Compound; Symmetry; Method; Result
NbMoSi4; P6_422; r²SCAN; "conventional cell volume 250.4 Å³; number of formula units Z 3"
Cs2CmF6; P-3m1; r²SCAN; "conventional cell volume 185.3 Å³; number of atoms in the cell 9; volume per atom 20.59 Å³"